[r²SCAN+rVV10] (010) monoclinic As4Se2S3 surface [C2/c], outermost layer S, subsurface Se2S2: isotropic part of the surface stress tensor (positive for tension) = -0.1 N/m
[DFT-r2SCAN] (110) cubic FePd7 surface [Fm-3m], outermost layer half a plane of Pd, subsurface FePd3: isotropic part of the surface stress tensor (positive for tension) = 1.3 N/m
[DFT-r2SCAN] (10-11) rhombohedral Ag3CuO2 surface [R-3m], outermost layer half a plane of Ag, subsurface O: isotropic part of the surface stress tensor (positive for tension) = 0.1 N/m
[DFT-r2SCAN] (1-10) gamma-Cu2V2O7 surface, outermost layer Cu2O, subsurface 3 O: isotropic part of the surface stress tensor (positive for tension) = -0.7 N/m
[DFT-r2SCAN] (001) tetragonal ZrCo2Si2 surface [I4/mmm], outermost layer half a plane of Zr, subsurface Si: isotropic part of the surface stress tensor (positive for tension) = 0.9 N/m
[r²SCAN+rVV10] (010) orthorhombic AgGaSe2 surface [Pmn21], outermost layer Se, subsurface Ag: isotropic part of the surface stress tensor (positive for tension) = 0.6 N/m